Calculated properties

| Formula | Space group | Method | Result |
|---|---|---|---|
| SrNiAlGe2 | I4mm | HSE06 hybrid DFT | unit cell volume 190.7 Å³; number of atoms in the cell 10 |
| VOs<sub>2</sub> | Pnma, no. 62 | r2SCAN meta-GGA | unit cell volume (Z = 4) 166.8 Å³ |
| In<sub>2</sub>GeF<sub>4</sub> | I4/mmm, no. 139 | DFT-LDA | unit cell volume 219.2 Å³; number of atoms in the cell 14; volume per atom 15.66 Å³ |
| MgLaSn | P6<sub>3</sub>/mmc, no. 194 | r2SCAN+SOC | unit cell volume 167.2 Å³; number of atoms in the cell 6 |